DFT results

At the WC level, AlCuF6 (space group R-3) shows a calculated band gap of 0.99 eV.
According to r²SCAN+rVV10, C15H12N2OS (space group P-1) has an E_f of -0.05 eV atom⁻¹.
At the r2SCAN level, Au₇Pt₅Sr (space group Imm2, no. 44) shows a g(E_F) of 0.45 per eV per atom.
At the r2SCAN level, CrCu₃S₄ (space group I-42m, no. 121) shows an ε″ (interband, 0.5 eV) of 21, an ε″ (interband, 0.75 eV) of 11, an ε″ (interband, 1 eV) of 16, an ε″ (interband, 1.25 eV) of 18, an ε″ (interband, 1.5 eV) of 14 and an ε″ (interband, 2 eV) of 7.7.
According to r²SCAN+rVV10, the WSeS/GaSe vdW heterojunction has an interlayer adhesion energy of 14.70 meV/Å^2, a d_interlayer of 3.491 Å and an interface dipole (ID) of 0.05 eV.
According to r2SCAN, Os₂FeBa₄O₁₂ (space group R-3m, no. 166) has an elastic stiffness C11 of 221 GPa, an elastic stiffness C12 of 92.4 GPa, an elastic stiffness C13 of 66.1 GPa, an elastic stiffness C33 of 173 GPa, an elastic stiffness C44 of 51.0 GPa and an elastic stiffness C14 of 13.9 GPa.
At the r²SCAN+rVV10 level, Y₆Ge₃TeSe₂ (space group C2/m, no. 12) shows an Y 4d PDOS at E_F (states/eV/Y atom) of 0.15, a Ge 4s PDOS at E_F (states/eV/Ge atom) of 0.00, a Ge 4p PDOS at E_F (states/eV/Ge atom) of 0.15, a Te 5s PDOS at E_F (states/eV/Te atom) of 0.001, a Te 5p PDOS at E_F (states/eV/Te atom) of 0.052 and a Se 4p PDOS at E_F (states/eV/Se atom) of 0.040.
At the r2SCAN level, Rh₆VNb (space group P4/mmm, no. 123) shows a Nb 4d PDOS at E_F (states/eV/Nb atom) of 0.26, a V 3d PDOS at E_F (states/eV/V atom) of 0.47 and a Rh 4d PDOS at E_F (states/eV/Rh atom) of 0.49.